{"formula": "Mo5 Sc1", "sg": "C2/m", "xc": "r2SCAN", "Sc 3d PDOS per atom integrated over occupied states": 1.9, "occupied Sc 3d band centre relative to EF [eV]": -1.68, "Mo 4d PDOS per atom integrated over occupied states": 5.2, "occupied Mo 4d band centre relative to EF [eV]": -2.34}
{"formula": "Tm2V2O7 pyrochlore", "xc": "r²SCAN+U", "Tm 5d PDOS per atom integrated over occupied states": 1.1, "normalized first moment of the occupied Tm 5d projected density of states about the VBM [eV]": -4.26, "V 3d PDOS per atom integrated over occupied states": 2.9, "normalized first moment of the occupied V 3d projected density of states about the VBM [eV]": -3.44, "O 2p PDOS per atom integrated over occupied states": 4.9, "normalized first moment of the occupied O 2p projected density of states about the VBM [eV]": -3.56}
{"formula": "Ca1 Sn4 Sr2 Zn3", "sg": "P-4m2", "xc": "r2SCAN", "Zn 3d PDOS per atom integrated over occupied states": 10, "occupied Zn 3d band centre relative to EF [eV]": -7.69, "Sn 5s PDOS per atom integrated over occupied states": 1.7, "occupied Sn 5s band centre relative to EF [eV]": -7.28, "Sn 5p PDOS per atom integrated over occupied states": 3.8, "occupied Sn 5p band centre relative to EF [eV]": -2.29}
{"formula": "Ag2 Ca1 F8 In1", "sg": "P2/m", "xc": "r2SCAN", "F 2p PDOS per atom integrated over occupied states": 5.7, "occupied F 2p band centre relative to EF [eV]": -3.80}
{"formula": "Ag2 La1 Zn1", "sg": "Fm-3m", "xc": "r2SCAN", "La 5d PDOS per atom integrated over occupied states": 2.8, "occupied La 5d band centre relative to EF [eV]": -2.03, "La 4f PDOS per atom integrated over occupied states": 0.2, "occupied La 4f band centre relative to EF [eV]": -2.46, "Ag 4d PDOS per atom integrated over occupied states": 9.7, "occupied Ag 4d band centre relative to EF [eV]": -5.00}
{"formula": "Cu9 Y3 Zn2", "sg": "Immm", "xc": "r2SCAN", "Y 4d PDOS per atom integrated over occupied states": 2.4, "occupied Y 4d band centre relative to EF [eV]": -2.50, "Cu 3d PDOS per atom integrated over occupied states": 9.7, "occupied Cu 3d band centre relative to EF [eV]": -3.18, "Zn 3d PDOS per atom integrated over occupied states": 10, "occupied Zn 3d band centre relative to EF [eV]": -7.52}
{"formula": "BaAg3Al2", "sg": "Cmcm", "xc": "r2SCAN", "Ba 5p PDOS per atom integrated over occupied states": 6.0, "occupied Ba 5p band centre relative to EF [eV]": -14.11, "Ag 4d PDOS per atom integrated over occupied states": 9.8, "occupied Ag 4d band centre relative to EF [eV]": -5.35, "Al 3p PDOS per atom integrated over occupied states": 2.8, "occupied Al 3p band centre relative to EF [eV]": -2.91}
{"formula": "Co6 Ti5 Zn1", "sg": "Immm", "xc": "r2SCAN", "Ti 3d PDOS per atom integrated over occupied states": 3.0, "occupied Ti 3d band centre relative to EF [eV]": -2.39, "Co 3d PDOS per atom integrated over occupied states": 7.8, "occupied Co 3d band centre relative to EF [eV]": -2.41, "Zn 3d PDOS per atom integrated over occupied states": 9.9, "occupied Zn 3d band centre relative to EF [eV]": -7.12}
{"formula": "C19H12N2O2", "sg": "C2221", "xc": "r²SCAN+rVV10", "C 2p PDOS per atom integrated over occupied states": 2.7, "normalized first moment of the occupied C 2p projected density of states about the VBM [eV]": -4.89, "H 1s PDOS per atom integrated over occupied states": 0.7, "normalized first moment of the occupied H 1s projected density of states about the VBM [eV]": -5.73, "O 2p PDOS per atom integrated over occupied states": 4.6, "normalized first moment of the occupied O 2p projected density of states about the VBM [eV]": -3.48}
{"formula": "Ca2NiPdN", "sg": "P4/mmm", "xc": "r2SCAN", "Ni 3d PDOS per atom integrated over occupied states": 8.7, "occupied Ni 3d band centre relative to EF [eV]": -2.27, "Pd 4d PDOS per atom integrated over occupied states": 9.7, "occupied Pd 4d band centre relative to EF [eV]": -2.40, "N 2p PDOS per atom integrated over occupied states": 4.6, "occupied N 2p band centre relative to EF [eV]": -4.21}
{"formula": "Ru (ruthenium)", "sg": "P63/mmc", "xc": "r2SCAN", "Ru 4d PDOS per atom integrated over occupied states": 7.1, "occupied Ru 4d band centre relative to EF [eV]": -3.20}
{"formula": "AuBe5-type ZrCu5", "xc": "r2SCAN", "Zr 4d PDOS per atom integrated over occupied states": 3.3, "occupied Zr 4d band centre relative to EF [eV]": -2.78, "Cu 3d PDOS per atom integrated over occupied states": 9.7, "occupied Cu 3d band centre relative to EF [eV]": -3.31}
{"formula": "F8 Sn1 Sr2", "sg": "Cm", "xc": "r2SCAN", "Sn 5s PDOS per atom integrated over occupied states": 0.5, "normalized first moment of the occupied Sn 5s projected density of states about the VBM [eV]": -6.05, "Sn 5p PDOS per atom integrated over occupied states": 0.7, "normalized first moment of the occupied Sn 5p projected density of states about the VBM [eV]": -3.68, "F 2p PDOS per atom integrated over occupied states": 5.7, "normalized first moment of the occupied F 2p projected density of states about the VBM [eV]": -1.53}
{"formula": "Ir1 La1 P1 Rh1 Sn1", "sg": "P4/nmm", "xc": "r2SCAN", "Ir 5d PDOS per atom integrated over occupied states": 8.1, "occupied Ir 5d band centre relative to EF [eV]": -2.56, "Sn 5s PDOS per atom integrated over occupied states": 1.3, "occupied Sn 5s band centre relative to EF [eV]": -8.06, "Sn 5p PDOS per atom integrated over occupied states": 2.7, "occupied Sn 5p band centre relative to EF [eV]": -3.33}
{"formula": "C1 Co2 Sn1 Y2", "sg": "Immm", "xc": "r2SCAN", "Sn 5p PDOS per atom integrated over occupied states": 3.2, "occupied Sn 5p band centre relative to EF [eV]": -3.10, "C 2p PDOS per atom integrated over occupied states": 3.3, "occupied C 2p band centre relative to EF [eV]": -4.13}
{"formula": "CaY5S6", "sg": "C2/m", "xc": "r2SCAN", "Y 4d PDOS per atom integrated over occupied states": 2.2, "S 3p PDOS per atom integrated over occupied states": 4.8, "occupied S 3p band centre relative to EF [eV]": -5.45}
{"formula": "Li4Ba3Bi4", "sg": "Immm", "xc": "r²SCAN+rVV10", "Ba 5p PDOS per atom integrated over occupied states": 6.0, "occupied Ba 5p band centre relative to EF [eV]": -13.68, "Bi 6s PDOS per atom integrated over occupied states": 1.8, "occupied Bi 6s band centre relative to EF [eV]": -10.05, "Bi 6p PDOS per atom integrated over occupied states": 4.6, "occupied Bi 6p band centre relative to EF [eV]": -1.57}
{"formula": "Cs3 F7 Ru1", "sg": "P4/mbm", "xc": "r2SCAN", "Cs 5p PDOS per atom integrated over occupied states": 5.9, "normalized first moment of the occupied Cs 5p projected density of states about the VBM [eV]": -7.15, "Ru 4d PDOS per atom integrated over occupied states": 5.6, "normalized first moment of the occupied Ru 4d projected density of states about the VBM [eV]": -4.09, "F 2p PDOS per atom integrated over occupied states": 5.6, "normalized first moment of the occupied F 2p projected density of states about the VBM [eV]": -4.33}
{"formula": "C16H6F4N4", "sg": "P21/c", "xc": "r²SCAN+rVV10", "F 2p PDOS per atom integrated over occupied states": 5.2, "normalized first moment of the occupied F 2p projected density of states about the VBM [eV]": -6.34}
{"formula": "C16H15N3O3S", "sg": "P-1", "xc": "r²SCAN+rVV10", "N 2p PDOS per atom integrated over occupied states": 3.5, "normalized first moment of the occupied N 2p projected density of states about the VBM [eV]": -4.48, "S 3p PDOS per atom integrated over occupied states": 1.5, "normalized first moment of the occupied S 3p projected density of states about the VBM [eV]": -7.77}
{"formula": "Ge1 Pt1 Si1", "sg": "P21/c", "xc": "r2SCAN", "Si 3p PDOS per atom integrated over occupied states": 2.5, "occupied Si 3p band centre relative to EF [eV]": -3.76}
{"formula": "C8H8Cl2CoN4S2", "sg": "C2/c", "xc": "r²SCAN+rVV10", "H 1s PDOS per atom integrated over occupied states": 0.6, "normalized first moment of the occupied H 1s projected density of states about the VBM [eV]": -7.12, "S 3p PDOS per atom integrated over occupied states": 4.3, "normalized first moment of the occupied S 3p projected density of states about the VBM [eV]": -1.76, "Cl 3p PDOS per atom integrated over occupied states": 5.6, "normalized first moment of the occupied Cl 3p projected density of states about the VBM [eV]": -2.36}
{"formula": "Te1 Ti1 Zr1", "sg": "Pnma", "xc": "r2SCAN", "Te 5p PDOS per atom integrated over occupied states": 4.2, "occupied Te 5p band centre relative to EF [eV]": -5.40}
{"formula": "Hf1 La1 Sb1", "sg": "I4/mmm", "xc": "r²SCAN+rVV10", "Sb 5s PDOS per atom integrated over occupied states": 1.4, "occupied Sb 5s band centre relative to EF [eV]": -9.84, "Sb 5p PDOS per atom integrated over occupied states": 3.5, "occupied Sb 5p band centre relative to EF [eV]": -3.17}